First-principles data

We ran r2SCAN with HSE06 band edges on F replacing O (F(O)) in rhombohedral Sr₆YAl(BO₃)₆ (No. 148) (Wyckoff site 18f, x = 0.01, y = 0.26, z = 0.2, optimal growth conditions for forming this defect) (remark: further charges may be stable) and found that its ΔE_f(q = +1) with the Fermi energy at the VBM is -2.63 eV, its ΔE_f(q = 0) with the Fermi energy at the VBM is 2.59 eV and its ΔE_f(q = -1) with the Fermi energy at the VBM is 7.72 eV.
When a S monovacancy (V(S)) in monoclinic CuInSeS (No. 9) (defect formation energy minimized over growth conditions) is calculated with r2SCAN with HSE06 band edges, the ΔE_f(q = 0) with the Fermi energy at the VBM is 1.36 eV, the ΔE_f(q = -1) with the Fermi energy at the VBM is 2.79 eV and the ΔE_f(q = -2) with the Fermi energy at the VBM is 4.32 eV.
We ran r2SCAN with HSE06 band edges on an In monovacancy (V(In)) in orthorhombic Mg₂InSbN₄ (No. 31) (chemical potential limit: equilibrium with host decomposition phases) and found that its ΔE_f(q = +3) with the Fermi energy at the VBM is 2.33 eV, its ΔE_f(q = +2) with the Fermi energy at the VBM is 2.62 eV, its ΔE_f(q = +1) with the Fermi energy at the VBM is 3.40 eV, its ΔE_f(q = -1) with the Fermi energy at the VBM is 6.61 eV, its ΔE_f(q = -2) with the Fermi energy at the VBM is 9.64 eV and its ΔE_f(q = -3) with the Fermi energy at the VBM is 11.95 eV.
We ran r2SCAN with HSE06 band edges on a Se monovacancy (V(Se)) in tetragonal Cu₂GaAlSe₄ (No. 121) (defect formation energy minimized over growth conditions) and found that its ΔE_f(q = +2) with the Fermi energy at the VBM is 1.80 eV, its ΔE_f(q = +1) with the Fermi energy at the VBM is 2.64 eV, its ΔE_f(q = 0) with the Fermi energy at the VBM is 2.27 eV and its ΔE_f(q = -2) with the Fermi energy at the VBM is 4.35 eV.
When interstitial H in Cd2ZnSe3 (Imm2) (in the growth that favours it most) is calculated with r2SCAN+rVV10 with HSE06 band edges, the ΔE_f(q = +1) with the Fermi energy at the VBM is 0.67 eV and the ΔE_f(q = -1) with the Fermi energy at the VBM is 3.64 eV.
We ran r2SCAN with HSE06 band edges on Co replacing Mg (Co(Mg)) in trigonal Ba₃MgNb₂O₉ (No. 164) (defect formation energy minimized over growth conditions) (remark: further charges may be stable) and found that its ΔE_f(q = +3) with the Fermi energy at the VBM is -4.41 eV, its ΔE_f(q = +2) with the Fermi energy at the VBM is -3.24 eV, its ΔE_f(q = +1) with the Fermi energy at the VBM is -1.94 eV and its ΔE_f(q = -1) with the Fermi energy at the VBM is 3.53 eV.
When Se vacancy in Ca2Bi2Se5 (P-3m1) (site 2d at 1/3 2/3 0.41, in the growth that favours it most) is calculated with r2SCAN+rVV10 with HSE06 band edges, the ΔE_f(q = +2) with the Fermi energy at the VBM is 0.01 eV, the ΔE_f(q = 0) with the Fermi energy at the VBM is 1.43 eV, the ΔE_f(q = -1) with the Fermi energy at the VBM is 2.83 eV and the ΔE_f(q = -2) with the Fermi energy at the VBM is 4.11 eV.
When Pm replacing Sb (Pm(Sb)) in schafarzikite-type MgSb₂O₄ (defect formation energy minimized over growth conditions) is calculated with r2SCAN with HSE06 band edges (remark: further charges may be stable), the ΔE_f(q = 0) with the Fermi energy at the VBM is 1.68 eV and the ΔE_f(q = -1) with the Fermi energy at the VBM is 5.28 eV.
We ran r2SCAN+rVV10 with HSE06 band edges on a Ba monovacancy (V(Ba)) in orthorhombic BaHgSe₂ (No. 26) (2a site, fractional coordinates 0, 0.39, 0.32, growth limit where the defect forms most readily) and found that its ΔE_f(q = +2) with the Fermi energy at the VBM is 1.17 eV, its ΔE_f(q = +1) with the Fermi energy at the VBM is 1.92 eV, its ΔE_f(q = 0) with the Fermi energy at the VBM is 2.29 eV and its ΔE_f(q = -2) with the Fermi energy at the VBM is 3.04 eV.
We ran r2SCAN with HSE06 band edges on interstitial H (Hᵢ) in monoclinic MgP₂O₆ (No. 15) (defect formation energy minimized over growth conditions) and found that its ΔE_f(q = +1) with the Fermi energy at the VBM is -2.45 eV and its ΔE_f(q = -1) with the Fermi energy at the VBM is 6.53 eV.
We ran r2SCAN with HSE06 band edges on Sr on K's site in K7BaY2B15O30 (R32) (site 9d at 0.49 0 0, in the growth that favours it most) (remark: further charges may be stable) and found that its ΔE_f(q = +1) with the Fermi energy at the VBM is -4.07 eV.
We ran r2SCAN with HSE06 band edges on a S monovacancy (V(S)) in tetragonal Sr₂CuGaO₃S (No. 129) (defect formation energy minimized over growth conditions) and found that its ΔE_f(q = 0) with the Fermi energy at the VBM is 1.78 eV.
We ran r2SCAN with HSE06 band edges on C replacing Sb (C(Sb)) in cubic ZrRhSb (No. 216) (defect formation energy minimized over growth conditions) (remark: further charges may be stable) and found that its ΔE_f(q = +2) with the Fermi energy at the VBM is 5.00 eV, its ΔE_f(q = 0) with the Fermi energy at the VBM is 5.31 eV and its ΔE_f(q = -1) with the Fermi energy at the VBM is 5.59 eV.
We ran r2SCAN with HSE06 band edges on N replacing S (N(S)) in orthorhombic IrSbS (No. 61) (defect formation energy minimized over growth conditions) and found that its ΔE_f(q = +1) with the Fermi energy at the VBM is 2.96 eV, its ΔE_f(q = 0) with the Fermi energy at the VBM is 3.52 eV and its ΔE_f(q = -1) with the Fermi energy at the VBM is 4.18 eV.
We ran r2SCAN+rVV10 with HSE06 band edges on As replacing Se (As(Se)) in triclinic GaSe₂ (No. 1) (1a site, fractional coordinates 0.5, 0.89, 0.24, growth limit where the defect forms most readily) and found that its ΔE_f(q = 0) with the Fermi energy at the VBM is 1.45 eV and its ΔE_f(q = -1) with the Fermi energy at the VBM is 1.60 eV.
We ran r2SCAN+rVV10 with HSE06 band edges on Al replacing Zr (Al(Zr)) in rhombohedral ZrS₂ (No. 166) (defect formation energy minimized over growth conditions) (remark: further charges may be stable) and found that its ΔE_f(q = +1) with the Fermi energy at the VBM is 1.38 eV and its ΔE_f(q = -1) with the Fermi energy at the VBM is 1.96 eV.